DFT results

| formula | symmetry | case | functional | remark | result |
|---|---|---|---|---|---|
| chalcopyrite BeSnAs2 | - | substitutional Cr impurity at the Sn site | r2SCAN with HSE06 band edges | - | spectral width of the emission at T = 300 K (e⁻ capture, initial q = 0) 0.25 eV |
| LiFeBr4 | I-4, #82 | - | GGA-PBEsol | - | softest optical mode frequency at q = 0 (negative if unstable) 32.68 cm^-1 |
| Ni5SiSb | P4/mmm | - | r²SCAN | metallic, and in good metals electrons carry most of the heat | ratio of bulk to shear moduli (K/G) 2.57; longitudinal elastic wave velocity (v_l) 5.70 km/s; transverse acoustic velocity 2.88 km/s; average acoustic velocity 3.23 km/s; T_Debye 414 K; minimum lattice contribution to the thermal conductivity 1.2 W m-1 K-1 |
| La2Pt4GaSn3 | P-4m2, #115 | - | r²SCAN | - | plasma frequency 4.11 eV; rms Fermi velocity ⟨v_F²⟩^(1/2) 5.27 ×10⁵ m/s; ρλ 16.2 ×10⁻¹⁶ Ω m²; ħω_p,min 2.22 eV; ω_p,max 4.78 eV; ρλ product along the best axis 12.1 ×10⁻¹⁶ Ω m² |
| Nb4W3Mo4 | C2/m, #12 | - | r²SCAN | - | C_abs/V of a small sphere in water (400–700 nm) 11 μm²/μm³; C_abs/V of a small sphere in water (700–1350 nm) 3.8 μm²/μm³ |
| SrAcNiO4 | I4mm | - | r2SCAN+U | - | magnitude of the Ni spin magnetic moment with spin-orbit coupling 1.22 μB; total spin magnetization with SOC 1.00 μB per formula unit |
| LaHfO | P2_1/m, #11 | - | r²SCAN | - | maximum on-site magnetic moment 0.47 μB; magnetisation μ_0M 0.00 T; absolute value of the spin polarization at E_F 0.00 %; energy change from FM to the most stable non-FM ordering -20 meV per magnetic atom |
| Pd15AuIn4 | P4/mmm, #123 | - | r²SCAN | - | lattice parameter a 4.003 angstrom; unit-cell parameter c 19.82 angstrom |
| NaLi5Sn4 | R3m | - | r²SCAN | - | resistivity × MFP, worst axis 38.4 ×10⁻¹⁶ Ω m² |
| C32H28F6N8O4Zn | P-1, #2 | - | r2SCAN+rVV10 shifted to the HSE06 gap | - | direct absorption edge (α = 1 μm⁻¹) 5.27 eV; calculated absorption threshold measured from the band-gap energy 0.02 eV; direct absorption edge (α = 10 μm⁻¹) 5.42 eV; absorption coefficient at 589 nm from direct transitions 0.00 per μm; ideal solar cell efficiency for a 0.5 μm thick absorber with direct absorption only 0.0 % |
| Mg2Hg2S3Te | Cmmm | - | HSE | without LO-TO splitting | highest optical phonon frequency at Γ 239 cm^-1 |
| In(001) on top of Nb3Ge(100) | - | - | r2SCAN+rVV10 | - | work of separation (WoS) 2.52 J/m^2; minimum atom–atom distance between film and substrate 2.77 angstrom; Φ(In) − Φ(Nb3Ge) 0.26 eV |